crystal & symmetry & case & theory & remark & heat of formation [eV per atom] & measured \\
\hline
NbNiSn & P6$_{3}$/mmc, No. 194 & - & r2SCAN & - & -0.17 & - \\
Ra$_{2}$CaF$_{6}$ & P$\bar{3}$, No. 147 & - & r²SCAN+rVV10 & - & -4.15 & - \\
K$_{3}$Sr$_{2}$As$_{3}$ & I4cm, No. 108 & - & r²SCAN+rVV10 & - & -0.89 & - \\
TaN & I41md & no spin & r2SCAN & - & -1.30 & TaN (hexagonal): formation enthalpy = -251 kJ/mol (298 K) \\
Cs2AgSbCl6 double perovskite & Fm-3m & - & r2SCAN & - & -1.52 & - \\
Be2Ti5O12 & P2/m & - & r²SCAN+U & - & -3.16 & - \\
ScAl & Cmcm & - & r2SCAN & - & -0.42 & - \\
Y$_{3}$Cu$_{3}$Sb$_{4}$ & I$\bar{4}$3d, No. 220 & - & r2SCAN & - & -0.83 & - \\
Pt8Si & Cmmm & - & r2SCAN & - & -0.25 & - \\
NbNiP & P$\bar{6}$2m, No. 189 & - & r2SCAN & - & -0.85 & - \\
MoSn2 & P6222 & - & r2SCAN & - & 0.06 & - \\
MoB$_{2}$O$_{6}$ & Pmn2$_{1}$, No. 31 & - & r2SCAN & - & -2.30 & - \\
Hg2FeWO6 & P-1 & - & r²SCAN+U & - & -1.41 & - \\
ScMgNi$_{2}$ & Fm$\bar{3}$m, No. 225 & - & r2SCAN & - & -0.30 & - \\
TiVO4 & C2/c & - & LDA & doubtful: it includes the strain energy of another functional's geometry & -3.03 & - \\
Mn$_{2}$PdPt & P4/mmm, No. 123 & - & PBE & - & -0.38 & - \\
WFeB8 & C2/m & - & PBE & - & -0.11 & - \\
MgFeF6 & P21/c & - & r²SCAN+U & - & -2.74 & - \\
TaSi & Pm$\bar{3}$m, No. 221 & - & r2SCAN & - & -0.02 & - \\
BaCdSiS$_{4}$ & I222, No. 23 & - & HSEsol & - & -1.28 & - \\
La$_{2}$Hf$_{2}$Ta$_{2}$N$_{5}$ & R$\bar{3}$m, No. 166 & - & r2SCAN & - & -1.33 & - \\
potassium orthostannate & P$\bar{1}$, No. 2 & - & PBE & - & -1.51 & - \\
Ba$_{2}$ZnO$_{2}$Cl$_{2}$ & I4/mmm, No. 139 & - & r2SCAN & - & -2.55 & - \\
TlAsF4 & P21/m & - & HSE06 & - & -2.08 & - \\